Calculated properties

At the GGA-PBEsol level, hexagonal TiMoSiC in P6₃mc, no. 186 (constrained to the TiMoAlC lattice) shows a ρ(300 K) of 35 μΩ·cm.
According to HSE, orthorhombic CsHg₄P₃ in Amm2, no. 38 has a calculated band gap of 0.2 eV.
At the r²SCAN level, orthorhombic BaAl₂O₄ (100) in Ama2, no. 40 shows a surface semilocal ionization energy of 5.89 eV and a surface electron affinity at the semilocal level of 1.22 eV.
At the r²SCAN level, tetragonal Cu₂BeSiS₄ in I-42m, no. 121 shows a magnetization M of 0.0 μB per atom.